DFT results

Ba3Pd3Zn2 (Cmcm)
functional: r²SCAN
width of hyperbolic range: 0.00 eV
mean interband ε2 from 800 to 2500 nm: 32

AlGaPt4Y2 (P-3m1)
functional: r²SCAN
width of hyperbolic range: 0.00 eV
mean interband ε2 from 800 to 2500 nm: 38

La2Al17 (R-3m)
functional: r²SCAN
width of hyperbolic range: 0.00 eV
mean interband ε2 from 800 to 2500 nm: 99

In3Sn4 (I4/mmm)
functional: r²SCAN
width of hyperbolic range: 0.00 eV
mean interband ε2 from 800 to 2500 nm: 70

Ag2InSc3 (P4/mmm)
functional: r²SCAN
width of hyperbolic range: 0.00 eV
mean interband ε2 from 800 to 2500 nm: 21

AlCo2 (Cmmm)
functional: r²SCAN
width of hyperbolic range: 0.00 eV
mean interband ε2 from 800 to 2500 nm: 25

Mg4PdSb (C2/c)
functional: r²SCAN
width of hyperbolic range: 0.00 eV
mean interband ε2 from 800 to 2500 nm: 32

Hf2IrRh5 (Pbam)
functional: r²SCAN
width of hyperbolic range: 0.00 eV
mean interband ε2 from 800 to 2500 nm: 42

Y3Ru3Zn8 (Immm)
functional: r²SCAN
width of hyperbolic range: 0.00 eV
mean interband ε2 from 800 to 2500 nm: 57

Y5Ru4Ga (P4/mmm)
functional: r²SCAN
width of hyperbolic range: 0.00 eV
mean interband ε2 from 800 to 2500 nm: 16

BaCu6La2 (P6/mmm)
functional: r²SCAN
width of hyperbolic range: 0.00 eV
mean interband ε2 from 800 to 2500 nm: 35

Ni3Y2Zn (P6_3/mmc)
functional: r²SCAN
width of hyperbolic range: 0.00 eV
mean interband ε2 from 800 to 2500 nm: 42

MgPt2Zn3 (P6/mmm)
functional: r²SCAN
width of hyperbolic range: 0.00 eV
mean interband ε2 from 800 to 2500 nm: 28

BaCaPtAl (R3m)
functional: r2SCAN+rVV10
width of hyperbolic range: 0.00 eV
mean interband ε2 from 800 to 2500 nm: 30

BiMg4Pd (C2/c)
functional: r²SCAN
width of hyperbolic range: 0.00 eV
mean interband ε2 from 800 to 2500 nm: 40

CaPdZn2 (Cmcm)
functional: r²SCAN
width of hyperbolic range: 0.00 eV
mean interband ε2 from 800 to 2500 nm: 43

CaRhSr3 (C222_1)
functional: r2SCAN+rVV10
width of hyperbolic range: 0.00 eV
mean interband ε2 from 800 to 2500 nm: 29

BiIn6Sn (P4/mmm)
functional: r²SCAN
width of hyperbolic range: 0.00 eV
mean interband ε2 from 800 to 2500 nm: 66

Pd2AuSe3 (P-3m1)
functional: r²SCAN
width of hyperbolic range: 0.00 eV
mean interband ε2 from 800 to 2500 nm: 31

InSn2Sr (P4/mmm)
functional: r²SCAN
width of hyperbolic range: 0.30 eV
mean interband ε2 from 800 to 2500 nm: 25

Pd8GeTe2 (C2/m)
functional: r²SCAN
width of hyperbolic range: 0.00 eV
mean interband ε2 from 800 to 2500 nm: 36

Al3Ga2Sc (C2/c)
functional: r²SCAN
width of hyperbolic range: 0.00 eV
mean interband ε2 from 800 to 2500 nm: 62

BiGaSn2 (P4/mmm)
functional: r2SCAN+rVV10
width of hyperbolic range: 0.00 eV
mean interband ε2 from 800 to 2500 nm: 69

PdPt9Sn2 (P4/mmm)
functional: r²SCAN
width of hyperbolic range: 0.00 eV
mean interband ε2 from 800 to 2500 nm: 47

GaMg4Sn4 (I4/mmm)
functional: r²SCAN
width of hyperbolic range: 0.00 eV
mean interband ε2 from 800 to 2500 nm: 81

Al8Sc3Y (R3m)
functional: r²SCAN
width of hyperbolic range: 0.00 eV
mean interband ε2 from 800 to 2500 nm: 28

N6TaTi5 (C2/m)
functional: r²SCAN
width of hyperbolic range: 0.00 eV
mean interband ε2 from 800 to 2500 nm: 11

CaCuGe2Ir (I-4m2)
functional: r²SCAN
width of hyperbolic range: 0.00 eV
mean interband ε2 from 800 to 2500 nm: 31

NiSn3Sr (Pmn2_1)
functional: r²SCAN
width of hyperbolic range: 0.00 eV
mean interband ε2 from 800 to 2500 nm: 43